Computed values

When Ag2Sr2Ba [P21/m, no. 11] is calculated with r2SCAN, the absorption of a small sphere in water (400 to 700 nm) is 48 μm²/μm³ and the absorption of a small sphere in water (700 to 1350 nm) is 6.9 μm²/μm³. We ran r2SCAN on Cd2PtNa [Fm-3m, no. 225] and found that its absorption of a small sphere in water (400 to 700 nm) is 26 μm²/μm³ and its absorption of a small sphere in water (700 to 1350 nm) is 2.5 μm²/μm³.